{"formula": "AlCu₂Ti", "sg": "P4mm", "xc": "EAM (force field)", "remark": "doubtful: it relaxed to a cell whose proportions differ from the given one's by over 8%", "unit cell volume [Å³]": 58.70, "number of atoms in the cell": 4}